DFT results

Task: estimate the r2SCAN result for La2HfO5 [Pnma, No. 62].
Answer: static dielectric constant ε_0 23.2

Task: estimate the r2SCAN+rVV10 result for MgBe2Te3 [Cc, No. 9] (evaluated at temperature T = 300 K).
Answer: phonon thermal conductivity (κ_ph) 15 W m⁻¹ K⁻¹, monoisotopic lattice thermal conductivity 18 W m⁻¹ K⁻¹, phonon thermal conductivity for a grain size of 100 nm 6.9 W m⁻¹ K⁻¹, lattice contribution to the thermal diffusivity 11 mm²/s, constant-volume heat capacity 1.41 MJ/(m³ K) and heat-capacity-weighted anharmonic phonon linewidth as a percentage of frequency 0.53

Q: What does r2SCAN give for Ti3FeIr2Ga2Al [Amm2, No. 38]?
A: The elastic modulus c11 is 273 GPa, the elastic modulus c12 is 99.1 GPa, the elastic modulus c13 is 107 GPa, the elastic modulus c22 is 313 GPa, the elastic modulus c23 is 143 GPa and the elastic modulus c33 is 315 GPa.

Q: What does r2SCAN+U+rVV10 give for Sr3Pb3Cu3O8Cl [Pm, No. 6]?
A: The ΔE_f is -1.78 eV per atom.

Task: estimate the HSE06 + spin-orbit coupling result for mobile holes (h⁺) in MgMoO4 [C2/c, No. 15].
Answer: S (900 K, doping 1e+18 cm⁻³) 747 uV/K, S (900 K, doping 1e+19 cm⁻³) 549 uV/K, S (900 K, doping 1e+20 cm⁻³) 352 uV/K and S (900 K, doping 1e+21 cm⁻³) 171 uV/K

Task: estimate the r2SCAN+rVV10 shifted to the HSE06 gap result for C14H9ClN4O2 [P2_1, No. 4].
Answer: direct optical absorption onset E_onset at 1 μm⁻¹ 3.32 eV, calculated absorption onset relative to the band gap 0.30 eV, direct optical absorption onset E_onset at 10 μm⁻¹ 4.21 eV, direct absorption coefficient at 589 nm 0.00 per μm and limiting efficiency of a 0.5-micrometre-thick solar cell based on the direct absorption spectrum 1.8 %

Q: What does PBEsol+DMFT give for Fe6ZnSi [P4/mmm] (on the lattice of Fe6SnSi)?
A: The largest local d moment surviving at long times in the paramagnet is 2.345 Bohr magnetons and the largest instantaneous d-shell magnetic moment is 2.613 Bohr magnetons.

Task: estimate the r2SCAN result for WMoIrPt [Pmmm, No. 47].
Answer: electronic density of states N(E_F) with SO coupling 0.52 per eV per atom

Task: estimate the r2SCAN with HSE06 band edges result for the point defect Pr_La in LaPdSbO6 [P312, No. 149] (chemical potentials set by the host's decomposition products).
Answer: E_form at the VBM (q = 0) 0.09 eV

Q: What does r2SCAN give for LaZr2Pt2 [I4/mmm, No. 139]?
A: The principal EFG component V_zz at the La site is 8.54 ×10²¹ V/m², the quadrupole asymmetry parameter for lanthanum is 0.00, the modulus of the lanthanum nuclear quadrupole coupling e²Qq/h is 42.5 MHz, the frequency of the uppermost La NQR line is 9.11 MHz, the principal EFG component V_zz at the Zr site is 7.53 ×10²¹ V/m² and the quadrupole asymmetry parameter for zirconium is 0.00.

Q: What does HSE06 give for Nb on Hf's site next to a vacancy of Hf in monoclinic HfO2 [P21/c] (remark: the host may rearrange around Nb_Hf–v_Hf(0); Nb_Hf–v_Hf can rearrange into a lower defect; the host may rearrange around v_Hf(0))?
A: The binding energy E_b (neutral pair from neutral constituents, positive = bound) is 2.23 eV.

Task: estimate the r2SCAN result for a (01-1)-oriented Y4Hf3O12 surface [P-1, No. 2] (top layer 2 O, then O).
Answer: surface energy 1.07 J m-2